According to r2SCAN, a (112) slab of TiW4Si3 (space group I4/mcm) has a surface energy of 2.43 J/m².

At the r²SCAN+rVV10 level, a (131) slab of Ba4BiS2 (space group Cmcm) shows a surface energy of 0.52 J/m².

According to r2SCAN, a (010) slab of AuCuF6 (space group P2_1/c) (13.8 Å film) has a surface energy of 0.52 J/m².

At the r²SCAN+rVV10 level, a (001) slab of Ba3TaSb3O (space group Pnma) shows a surface energy of 0.38 J/m².

At the r2SCAN level, a (01-15) slab of ScAlCO (space group R-3m) shows a surface energy of 1.69 J/m².

At the PBEsol level, a (001) slab of Zr3TaW2TcNiC4 (space group P4mm) (no spin) shows a surface energy of 1.92 J/m².

At the r²SCAN+rVV10 level, a (10-11) slab of alpha-magnesium bismuthide (space group P-3m1) shows a surface energy of 0.58 J/m².

At the r2SCAN level, the (10-10) surface of V9Os3Ir2B22 (space group P-6m2) shows a surface energy of 3.46 J/m².